Formula  Symmetry  Case  Theory  Share of the heat-carrying phonons' scattering that is by four-phonon collisions at 300 K by the Boltzmann equation in r2SCAN [%]  Free path beyond which half of the heat is carried at 300 K by the Boltzmann equation in r2SCAN [nm]
Rb₄HgGa₁₂Sb₆P₄  #217  temperature: 300  r²SCAN  7.1  69.9